formula & symmetry & system & theory & remark & result \\
\hline
tetragonal La₂TbAg & P4/mmm, no. 123 & - & MACE-MPA-0 (machine-learned potential) & - & volume 31.6 Å³/atom \\
HfSiS(001) (P4/nmm) on NaInS₂(10-14) (R-3m) & - & - & r²SCAN+rVV10 & - & shortest distance across 3.21 Å; interface dipole 0.0362 eV \\
Zr₅Pb₃ contact to Ge(110) & - & - & r²SCAN with HSE06 band edges & this method failed its lab check & electron barrier 0.64 eV; hole barrier 0.01 eV \\
Mn2TeSe2 & Immm & - & r2SCAN & - & sizes of spin moments (with spin-orbit coupling, Mn) 4.01 μB; sizes of spin moments (with spin-orbit coupling, Te) 0.18 μB; net spin moment (with spin-orbit coupling) 8.03 μB per formula unit \\
tetragonal ordered Hg₀.₂Zn₀.₈S & I-4, no. 82 & - & DSH & - & theoretical smallest direct gap 2.920 eV \\
rhombohedral In₄Al₃N₂As₅ & R3m, no. 160 & - & PET-OMat-S (machine-learned potential) & - & lowest optical phonon at the zone centre (negative if imaginary) -36.19 cm⁻¹ \\
Ti2Cu & I4/mmm & (101) surface, ending in Ti over Ti & r2SCAN & - & work function 3.75 eV \\
rhombohedral Ta₂V₃Cr & R-3m, no. 166 & - & r2SCAN & - & absorption of a small sphere in water (400 to 700 nm) 9.0 μm²/μm³; absorption of a small sphere in water (700 to 1350 nm) 2.7 μm²/μm³ \\